{"compound": "IrLa", "space_group": "P6₃/mmc", "system": "193Ir Mössbauer parameters", "method": "r2SCAN meta-GGA", "isomer shift against Ir metal (Ir) [mm/s]": 2.31}
{"compound": "beta-AgI", "method": "r2SCAN meta-GGA", "powder d [pm/V]": 2.39, "largest d with pump and harmonic polarised alike [pm/V]": 3.58, "Miller ratio [pm/V]": 0.048}
{"compound": "Pd₃IrSc₂Ge₄", "space_group": "P4̄m2", "method": "r2SCAN meta-GGA", "width of hyperbolic range [eV]": 0.00, "mean interband ε2 from 800 to 2500 nm": 31}
{"compound": "SrTeSe₂", "space_group": "Cmc2₁", "method": "r²SCAN+rVV10", "electron density of states mass [m_e]": 0.98, "effective density of conduction states at 300 K [per cm³]": 2.4e+19, "distance to the next conduction band [eV]": 0.56, "hole mass [m_e]": 1.0, "hole density of states mass [m_e]": 1.6, "effective density of valence states at 300 K [per cm³]": 5e+19}
{"compound": "Kr", "space_group": "Im3̄m", "system": "under 1.5 GPa pressure", "method": "r²SCAN+rVV10", "volume [Å³ per atom]": 36.9}
{"compound": "ordered Hg₀.₂Cd₀.₈Se", "space_group": "P3m1", "method": "r²SCAN+rVV10", "electron mass (in the ab plane) [m_e]": 0.068, "electron mass (along c) [m_e]": 0.10}
{"compound": "Ga₂In₃F₉", "space_group": "R3̄c", "method": "r2SCAN meta-GGA", "hole mass (in the ab plane) [m_e]": 4.4, "hole mass (along c) [m_e]": 11}
{"compound": "Ir₂CrTi₃", "space_group": "Cmmm", "method": "r2SCAN meta-GGA", "absorption of a small sphere in water (400 to 700 nm) [μm²/μm³]": 9.6, "absorption of a small sphere in water (700 to 1350 nm) [μm²/μm³]": 2.5}